Q: What does HSE06 hybrid DFT give for LiRuO3 (P21/c) (remark: doubtful; another spin order may be lower)?
A: The net moment is 1.00 μB/formula unit.

Q: What does r2SCAN meta-GGA give for AcPaC2 (R-3m)?
A: The net moment is 0.00 μB/formula unit.

Task: estimate the r2SCAN meta-GGA result for PtAl16Ti7O40 (Fmm2).
Answer: net moment 0.00 μB/formula unit

Task: estimate the r2SCAN meta-GGA result for Ir5Be6Ga (Immm).
Answer: net moment 0.00 μB/formula unit